| Crystal | Symmetry | Functional | Result |
|---|---|---|---|
| strontium palladium gallium germanide (Sr2Pd3GaGe4) | No. 115 | r2SCAN meta-GGA | Ga NQCC (absolute value) 16.9 MHz; highest-frequency Ga NQR line 8.45 MHz |
| Pd6GeSb | No. 123 | r2SCAN meta-GGA | Sb NQCC (absolute value) 44.9 MHz; highest-frequency Sb NQR line 13.5 MHz |
| cesium potassium copper antimonide (Cs2K3CuSb2) | No. 166 | r2SCAN+rVV10 | Cu NQCC (absolute value) 50.1 MHz; highest-frequency Cu NQR line 25.0 MHz; V_zz at the Sb nucleus 2.36 ×10²¹ V/m²; Sb-site field-gradient asymmetry parameter 0.00; Sb NQCC (absolute value) 31.0 MHz; highest-frequency Sb NQR line 9.30 MHz |
| ThIBr3 | No. 12 | r2SCAN+rVV10 | I NQCC (absolute value) 330 MHz; highest-frequency I NQR line 95.2 MHz |